Simulation summary

| crystal | symmetry | functional | result |
|---|---|---|---|
| MgRuO4 | Pnc2 | r2SCAN | longest distance from Mg to its first shell of neighbours 2.084 Å |
| La2NiRh3Si4 | P-4m2 | r2SCAN | energy of formation -0.96 eV/atom |